r²SCAN+rVV10 with HSE06 band edges gives the Fm-3m LiI(111)/P6_3/mmc MnTe(0001) heterojunction, lattice match 2 a VBM of LiI relative to MnTe of -1.96 eV and a CBM of LiI relative to MnTe of 1.94 eV. In the lab, W (Im-3m) shows a bulk modulus of 323.2 GPa (300 K). vdW-DF2 gives W (Im-3m) a bulk elastic modulus of 268 GPa.